{"compound": "La3Rh4Ge4", "space_group": "No. 71", "method": "r2SCAN meta-GGA", "unit cell volume (22 atoms) [Å³]": 451.0}
{"compound": "SbCo2GaO6", "space_group": "No. 146", "method": "PBE+U", "unit cell volume (hexagonal axes) [Å³]": 325.8, "number of formula units Z": 3}
{"compound": "KTaS3", "space_group": "No. 160", "method": "DFT (PBEsol)", "unit cell volume (hexagonal axes, Z = 3) [Å³]": 339.6}
{"compound": "Hf2Ti2Ni4SiGe3", "space_group": "No. 8", "method": "HSE06 hybrid DFT", "unit cell volume [Å³]": 368.2, "number of formula units Z": 2, "volume per atom [Å³]": 15.34}
{"compound": "wolframite-type InVO4", "space_group": "P2/c", "method": "PET-OMat-S+D3(BJ) (machine-learned potential)", "unit cell volume [Å³]": 135.5, "number of formula units Z": 2}
{"compound": "PdCdHgAl", "space_group": "Pm", "method": "MACE-MPA-0 (machine-learned potential)", "unit cell volume [Å³]": 157.4, "number of formula units Z": 2}
{"compound": "Hf3MoC2Si2", "space_group": "P3m1", "method": "DFT (PBEsol)", "unit cell volume (8 atoms) [Å³]": 115.2}
{"compound": "TaMoCoPt", "space_group": "No. 47", "method": "SCAN+rVV10", "unit cell volume [Å³]": 56.53, "number of atoms in the cell": 4}
{"compound": "Rb2ScF5", "space_group": "No. 123", "method": "r2SCAN meta-GGA", "unit cell volume [Å³]": 162.5, "number of formula units Z": 1}
{"compound": "CrS2", "space_group": "Pa-3", "method": "DFT (PBEsol)", "unit cell volume (Z = 4) [Å³]": 178.1, "volume per atom [Å³]": 14.84}
{"compound": "Y2RhGeSi", "space_group": "No. 12", "method": "r2SCAN meta-GGA", "unit cell volume [Å³]": 400.4, "number of atoms in the cell": 20, "volume per atom [Å³]": 20.02}
{"compound": "MnFeCo6", "space_group": "No. 225", "method": "DFT (PBE)", "unit cell volume [Å³]": 354.9, "number of formula units Z": 4, "volume per atom [Å³]": 11.09}
{"compound": "GaInO3", "space_group": "No. 10", "method": "DFT (PBEsol)", "unit cell volume (10 atoms) [Å³]": 177.7}
{"compound": "Ba2SnPbO6", "space_group": "No. 123", "method": "DFT (PBE)", "unit cell volume [Å³]": 155.2, "number of atoms in the cell": 10}
{"compound": "Pb2TiMoO6", "space_group": "No. 225", "method": "optB88-vdW", "unit cell volume [Å³]": 509.8, "number of atoms in the cell": 40}
{"compound": "Zr5Al2SiN", "space_group": "No. 12", "method": "r2SCAN meta-GGA", "unit cell volume (36 atoms) [Å³]": 646.2, "volume per atom [Å³]": 17.95}